compound  space group  method  result
La3Pd3Al8  Immm, #71  r²SCAN  volume of the conventional unit cell 568.1 Å³; number of formula units Z 2
Sc2In3  P4/m, #83  PBEsol  conventional cell volume 219.1 Å³; number of atoms in the cell 10
Ca2YSe3  P-3m1  r²SCAN+rVV10  volume of the unit cell (Z = 1) 148.9 Å³
hexagonal CdTe  P63mc, #186  PET-OMat-S (machine-learned potential)  unit cell volume (4 atoms) 145.5 Å³
Sr2MnPdO6  R-3, #148  r²SCAN+U  volume of the conventional unit cell (hexagonal axes) 351.0 Å³; number of formula units Z 3
LaBiAl2O6  P-3m1  MACE-MPA-0 (machine-learned potential)  unit cell volume (Z = 1) 133.9 Å³
HBO2  Cc, #9  r²SCAN  cell volume 110.1 Å³; number of atoms in the cell 16
Zr3S5Te  P3m1, #156  optPBE-vdW  cell volume 224.2 Å³; number of atoms in the cell 9
Sn6O  P-31c, #163  PBEsol  unit cell volume (Z = 2) 322.5 Å³
NH4Li(H2PO4)2  P21/c, #14  r²SCAN+rVV10  unit cell volume 704.0 Å³; number of atoms in the cell 80
EuIrPt  Imma, #74  r²SCAN  volume of the unit cell (Z = 4) 226.0 Å³; volume per atom 18.84 Å³
Ba5As3H  P63/mcm  PET-OMAD-S (machine-learned potential)  cell volume 563.2 Å³; number of atoms in the cell 18
Ag4Si  Im-3m  PET-MAD-S 1.6 (machine-learned potential)  conventional cell volume (10 atoms) 201.8 Å³; volume per atom 20.18 Å³
Ag2HgGeTe2Se2  P1, #1  PBEsol  unit cell volume 226.7 Å³; number of atoms in the cell 8
Ba6Pb2Bi  I4mm, #107  PBEsol  unit cell volume (18 atoms) 811.1 Å³
Na4HgSb2  R-3m, #166  r²SCAN  cell volume V (hexagonal axes, 21 atoms) 708.8 Å³